## dysprosium antimonide (#225)
r²SCAN+rVV10 results
unit cell volume: 233.4 Å³
number of atoms in the cell: 8
volume per atom: 29.17 Å³

## W<sub>10</sub>V<sub>2</sub>O<sub>33</sub> (#2)
HSE06 results
unit cell volume (Z = 1): 613.4 Å³